Computed values

r2SCAN+rVV10 gives Au3Pb2(011) surface (Fdd2) a surface energy of 0.83 J/m².
r2SCAN+rVV10 gives MoSi6PSe8S8(100) surface (P1) a surface energy of 0.11 J/m².